Formula	Space group	Method	Remark	Excess enthalpy over a mechanical mixture of I-4 Cs2CdGeO4 and I-4 Cs2CdGeS4 [meV atom⁻¹]
Cs2CdGeS2O2	C2	DFT-LDA	doubtful: it includes the strain energy of another functional's geometry	57.59